| Formula | Method | Electron effective mass [electron masses] |
|---|---|---|
| CrVO4-type AlPO$_{4}$ | r2SCAN | 0.46 |